DFT results

HSE06 hybrid DFT run on Ac3Zn2CoO9 (P-3m1) finished: computed Eg (one spin channel) = 2.84 eV
HSE06 hybrid DFT run on orthorhombic W2V3O12 (Pbcn, orthorhombic) finished: computed Eg (one spin channel) = 3.74 eV